Crystal, Symmetry, Method, Result
ordered Ga₀.₂₅Al₀.₇₅Sb, No. 215, PBEsol, volume of the unit cell 231.6 Å³; number of atoms in the cell 8
B2 Ca1 O6 Pb1, No. 148, r2SCAN, cell volume (hexagonal axes) 349.8 Å³; number of atoms in the cell 30